First-principles data

r²SCAN predicts that tetragonal TiNb2 in I4/mmm has a reflectivity at 450 nm of 53 %, a reflectivity at 550 nm of 53 %, a reflectivity at 633 nm of 60 % and a reflectivity at 650 nm of 61 %.

r2SCAN+rVV10 predicts that orthorhombic Ba2CuAsP in Cmc2_1 has a reflectivity at 450 nm of 29 %, a reflectivity at 550 nm of 28 %, a reflectivity at 633 nm of 31 % and a reflectivity at 650 nm of 31 %.

r2SCAN+rVV10 gives cubic YSc6Te8 in Fm-3m a reflectivity at 450 nm of 30 %, a reflectivity at 550 nm of 26 %, a reflectivity at 633 nm of 22 % and a reflectivity at 650 nm of 21 %.

r²SCAN predicts that hexagonal ScPdIn in P-62m has a reflectivity at 450 nm of 46 %, a reflectivity at 550 nm of 54 %, a reflectivity at 633 nm of 62 % and a reflectivity at 650 nm of 62 %.

r²SCAN gives CrCoGe in P63/mmc a reflectivity at 450 nm of 44 %, a reflectivity at 550 nm of 46 %, a reflectivity at 633 nm of 47 % and a reflectivity at 650 nm of 48 %.

r²SCAN predicts that La2NiPdP2 in P-6m2 has a reflectivity at 450 nm of 35 %, a reflectivity at 550 nm of 46 %, a reflectivity at 633 nm of 40 % and a reflectivity at 650 nm of 40 %.

r²SCAN predicts that orthorhombic BaRh3Ge6 in Cmcm has a reflectivity at 450 nm of 46 %, a reflectivity at 550 nm of 45 %, a reflectivity at 633 nm of 45 % and a reflectivity at 650 nm of 45 %.

r²SCAN gives La2Zn5Si3 in P4mm a reflectivity at 450 nm of 55 %, a reflectivity at 550 nm of 55 %, a reflectivity at 633 nm of 55 % and a reflectivity at 650 nm of 54 %.

r²SCAN gives tetragonal Ti3WGa2 in P4/mmm a reflectivity at 450 nm of 52 %, a reflectivity at 550 nm of 56 %, a reflectivity at 633 nm of 55 % and a reflectivity at 650 nm of 55 %.

r²SCAN gives orthorhombic UVC2 in Pnma a reflectivity at 450 nm of 47 %, a reflectivity at 550 nm of 46 %, a reflectivity at 633 nm of 48 % and a reflectivity at 650 nm of 49 %.

r²SCAN predicts that CaPtZn in P-62m has a reflectivity at 450 nm of 46 %, a reflectivity at 550 nm of 67 %, a reflectivity at 633 nm of 64 % and a reflectivity at 650 nm of 63 %.

r²SCAN gives tetragonal YZr2Co3 in P4/mmm a reflectivity at 450 nm of 51 %, a reflectivity at 550 nm of 48 %, a reflectivity at 633 nm of 46 % and a reflectivity at 650 nm of 45 %.

r2SCAN+rVV10 predicts that orthorhombic Sr2PdPtBi4 in Amm2 has a reflectivity at 450 nm of 40 %, a reflectivity at 550 nm of 46 %, a reflectivity at 633 nm of 50 % and a reflectivity at 650 nm of 51 %.

r2SCAN+rVV10 predicts that monoclinic La2Y3ScTe6 in C2/m has a reflectivity at 450 nm of 14 %, a reflectivity at 550 nm of 18 %, a reflectivity at 633 nm of 34 % and a reflectivity at 650 nm of 36 %.

r²SCAN gives tetragonal LaRh2B2N in I4/mmm a reflectivity at 450 nm of 50 %, a reflectivity at 550 nm of 49 %, a reflectivity at 633 nm of 47 % and a reflectivity at 650 nm of 47 %.

r2SCAN+rVV10 predicts that Ca2In2Bi3 in C2/m has a reflectivity at 450 nm of 57 %, a reflectivity at 550 nm of 53 %, a reflectivity at 633 nm of 49 % and a reflectivity at 650 nm of 48 %.

r²SCAN gives cubic Mg2AuZn in Fm-3m a reflectivity at 450 nm of 90 %, a reflectivity at 550 nm of 90 %, a reflectivity at 633 nm of 89 % and a reflectivity at 650 nm of 89 %.

r²SCAN gives orthorhombic Y6Ni2Ag in Immm a reflectivity at 450 nm of 51 %, a reflectivity at 550 nm of 54 %, a reflectivity at 633 nm of 58 % and a reflectivity at 650 nm of 58 %.

r2SCAN+rVV10 predicts that Y5SbS5 in C2/m has a reflectivity at 450 nm of 21 %, a reflectivity at 550 nm of 15 %, a reflectivity at 633 nm of 7 % and a reflectivity at 650 nm of 6 %.

r²SCAN gives tetragonal MnIrPtAl in I-4m2 a reflectivity at 450 nm of 60 %, a reflectivity at 550 nm of 58 %, a reflectivity at 633 nm of 56 % and a reflectivity at 650 nm of 54 %.

r²SCAN predicts that hexagonal PtZnIn in P-62m has a reflectivity at 450 nm of 68 %, a reflectivity at 550 nm of 75 %, a reflectivity at 633 nm of 80 % and a reflectivity at 650 nm of 80 %.

r²SCAN predicts that monoclinic MgInSn4 in C2/m has a reflectivity at 450 nm of 80 %, a reflectivity at 550 nm of 81 %, a reflectivity at 633 nm of 82 % and a reflectivity at 650 nm of 82 %.

r²SCAN predicts that trigonal Mg6RhAg2 in P-3m1 has a reflectivity at 450 nm of 72 %, a reflectivity at 550 nm of 71 %, a reflectivity at 633 nm of 70 % and a reflectivity at 650 nm of 69 %.

r2SCAN+rVV10 gives tetragonal La2Sb in I4/mmm a reflectivity at 450 nm of 37 %, a reflectivity at 550 nm of 41 %, a reflectivity at 633 nm of 44 % and a reflectivity at 650 nm of 45 %.

r²SCAN predicts that CaPdSn2 in P21/m has a reflectivity at 450 nm of 48 %, a reflectivity at 550 nm of 48 %, a reflectivity at 633 nm of 48 % and a reflectivity at 650 nm of 48 %.

r²SCAN predicts that CaCoZnP in P4/nmm has a reflectivity at 450 nm of 51 %, a reflectivity at 550 nm of 54 %, a reflectivity at 633 nm of 60 % and a reflectivity at 650 nm of 61 %.

r²SCAN gives tetragonal LaPtCuSn2 in I-4m2 a reflectivity at 450 nm of 42 %, a reflectivity at 550 nm of 46 %, a reflectivity at 633 nm of 48 % and a reflectivity at 650 nm of 48 %.

r²SCAN gives trigonal ordered Hf0.75Zr0.25As0.5P0.5 in P3m1 a reflectivity at 450 nm of 44 %, a reflectivity at 550 nm of 47 %, a reflectivity at 633 nm of 48 % and a reflectivity at 650 nm of 49 %.

r²SCAN gives orthorhombic BaMg2Rh in Cmcm a reflectivity at 450 nm of 55 %, a reflectivity at 550 nm of 56 %, a reflectivity at 633 nm of 58 % and a reflectivity at 650 nm of 59 %.

r²SCAN predicts that rhombohedral Li7Ba2 in R-3m has a reflectivity at 450 nm of 73 %, a reflectivity at 550 nm of 77 %, a reflectivity at 633 nm of 80 % and a reflectivity at 650 nm of 81 %.

r2SCAN+rVV10 predicts that monoclinic Nb2WS6 in C2/m has a reflectivity at 450 nm of 35 %, a reflectivity at 550 nm of 44 %, a reflectivity at 633 nm of 42 % and a reflectivity at 650 nm of 42 %.

r²SCAN predicts that monoclinic Mg3In4Ga in C2/m has a reflectivity at 450 nm of 85 %, a reflectivity at 550 nm of 82 %, a reflectivity at 633 nm of 81 % and a reflectivity at 650 nm of 81 %.